DFT results

Formula & Space group & Theory & Result \\
\hline
ZrRuSn & P-62m & r2SCAN & ⟨V$_{Bader}$⟩(Zr) 14.2 Å^3; ⟨V$_{Bader}$⟩(Ru) 21.6 Å^3; ⟨V$_{Bader}$⟩(Sn) 20.4 Å^3 \\
Y3Cu2In & P4/mmm & r2SCAN & ⟨V$_{Bader}$⟩(Y) 17.2 Å^3; ⟨V$_{Bader}$⟩(Cu) 25.5 Å^3; ⟨V$_{Bader}$⟩(In) 33.4 Å^3 \\
tellurium & R$\bar{3}$m & r²SCAN+rVV10 & ⟨V$_{Bader}$⟩(Te) 34.2 Å^3 \\
Ba$_{3}$Mg$_{2}$Sn$_{9}$ & Immm & r2SCAN & ⟨V$_{Bader}$⟩(Ba) 29.6 Å^3; ⟨V$_{Bader}$⟩(Mg) 8.8 Å^3; ⟨V$_{Bader}$⟩(Sn) 37.1 Å^3 \\
Sc4AuInC2 & P-6m2 & r2SCAN & ⟨V$_{Bader}$⟩(Sc) 10.8 Å^3; ⟨V$_{Bader}$⟩(Au) 28.1 Å^3; ⟨V$_{Bader}$⟩(In) 33.9 Å^3; ⟨V$_{Bader}$⟩(C) 18.0 Å^3 \\
BiIn3S4 & Cc & r²SCAN+rVV10 & ⟨V$_{Bader}$⟩(Bi) 31.2 Å^3; ⟨V$_{Bader}$⟩(In) 20.1 Å^3; ⟨V$_{Bader}$⟩(S) 27.9 Å^3 \\
Ba$_{2}$PuO$_{3}$N & Immm & r2SCAN & ⟨V$_{Bader}$⟩(Ba) 25.1 Å^3; ⟨V$_{Bader}$⟩(Pu) 14.6 Å^3; ⟨V$_{Bader}$⟩(O) 16.0 Å^3; ⟨V$_{Bader}$⟩(N) 13.9 Å^3 \\
CsBiSnCl$_{6}$ & P312 & r²SCAN+rVV10 & ⟨V$_{Bader}$⟩(Cs) 40.0 Å^3; ⟨V$_{Bader}$⟩(Bi) 20.5 Å^3; ⟨V$_{Bader}$⟩(Sn) 22.7 Å^3; ⟨V$_{Bader}$⟩(Cl) 36.1 Å^3 \\
Mg$_{6}$Ag$_{5}$Zn & P2/m & r2SCAN & ⟨V$_{Bader}$⟩(Mg) 6.3 Å^3; ⟨V$_{Bader}$⟩(Ag) 30.0 Å^3; ⟨V$_{Bader}$⟩(Zn) 27.2 Å^3 \\
Ca$_{2}$GaN & P2$_{1}$/m & r2SCAN & ⟨V$_{Bader}$⟩(Ca) 14.8 Å^3; ⟨V$_{Bader}$⟩(Ga) 37.0 Å^3; ⟨V$_{Bader}$⟩(N) 21.5 Å^3 \\
KBeInCl$_{4}$ & P2$_{1}$/m & r²SCAN+rVV10 & ⟨V$_{Bader}$⟩(K) 20.3 Å^3; ⟨V$_{Bader}$⟩(Be) 1.8 Å^3; ⟨V$_{Bader}$⟩(In) 30.6 Å^3; ⟨V$_{Bader}$⟩(Cl) 31.3 Å^3 \\
Sr$_{4}$Pd$_{4}$O$_{11}$ & Pm & r2SCAN & ⟨V$_{Bader}$⟩(Sr) 15.7 Å^3; ⟨V$_{Bader}$⟩(Pd) 12.8 Å^3; ⟨V$_{Bader}$⟩(O) 12.1 Å^3 \\
Y2Ga4Al3 & Cmce & r2SCAN & ⟨V$_{Bader}$⟩(Y) 16.5 Å^3; ⟨V$_{Bader}$⟩(Ga) 24.8 Å^3; ⟨V$_{Bader}$⟩(Al) 12.9 Å^3 \\
KCrUO$_{6}$ & P2$_{1}$/c & r²SCAN+U & ⟨V$_{Bader}$⟩(K) 20.8 Å^3; ⟨V$_{Bader}$⟩(Cr) 7.1 Å^3; ⟨V$_{Bader}$⟩(U) 14.2 Å^3; ⟨V$_{Bader}$⟩(O) 16.2 Å^3 \\
Y$_{2}$CoPt$_{4}$Ga$_{3}$ & P$\bar{4}$m2 & r2SCAN & ⟨V$_{Bader}$⟩(Y) 15.3 Å^3; ⟨V$_{Bader}$⟩(Co) 13.1 Å^3; ⟨V$_{Bader}$⟩(Pt) 23.7 Å^3; ⟨V$_{Bader}$⟩(Ga) 13.7 Å^3 \\
CoAs2 & P21/c & r2SCAN & ⟨V$_{Bader}$⟩(Co) 11.0 Å^3; ⟨V$_{Bader}$⟩(As) 17.5 Å^3 \\
Sr$_{2}$PtO$_{4}$ & Cmce & r2SCAN & ⟨V$_{Bader}$⟩(Sr) 16.5 Å^3; ⟨V$_{Bader}$⟩(Pt) 12.3 Å^3; ⟨V$_{Bader}$⟩(O) 13.3 Å^3 \\
ordered Hg$_{0.5}$Cd$_{0.5}$Se & Cm & r²SCAN+rVV10 & ⟨V$_{Bader}$⟩(Hg) 27.1 Å^3; ⟨V$_{Bader}$⟩(Cd) 22.2 Å^3; ⟨V$_{Bader}$⟩(Se) 32.7 Å^3 \\
Fe2RuPt8 & C2/m & r2SCAN & ⟨V$_{Bader}$⟩(Fe) 9.6 Å^3; ⟨V$_{Bader}$⟩(Ru) 13.3 Å^3; ⟨V$_{Bader}$⟩(Pt) 16.3 Å^3 \\
La$_{2}$HfCo$_{9}$ & R$\bar{3}$m & r2SCAN & ⟨V$_{Bader}$⟩(La) 19.4 Å^3; ⟨V$_{Bader}$⟩(Hf) 14.5 Å^3; ⟨V$_{Bader}$⟩(Co) 13.8 Å^3 \\
Y$_{6}$GaSe$_{2}$S$_{3}$ & C2/m & r2SCAN & ⟨V$_{Bader}$⟩(Y) 15.9 Å^3; ⟨V$_{Bader}$⟩(Ga) 33.0 Å^3; ⟨V$_{Bader}$⟩(Se) 31.2 Å^3; ⟨V$_{Bader}$⟩(S) 28.2 Å^3 \\
Ag$_{2}$AuSnSe$_{4}$ & I$\bar{4}$2m & r²SCAN+rVV10 & ⟨V$_{Bader}$⟩(Ag) 22.9 Å^3; ⟨V$_{Bader}$⟩(Au) 26.6 Å^3; ⟨V$_{Bader}$⟩(Sn) 22.2 Å^3; ⟨V$_{Bader}$⟩(Se) 29.3 Å^3 \\
lanthanum yttrium oxide & Ibca & r2SCAN & ⟨V$_{Bader}$⟩(La) 19.5 Å^3; ⟨V$_{Bader}$⟩(Y) 13.4 Å^3; ⟨V$_{Bader}$⟩(O) 16.7 Å^3 \\
HgBeO$_{2}$ & I$\bar{4}$2d & r2SCAN & ⟨V$_{Bader}$⟩(Hg) 17.3 Å^3; ⟨V$_{Bader}$⟩(Be) 1.4 Å^3; ⟨V$_{Bader}$⟩(O) 12.3 Å^3 \\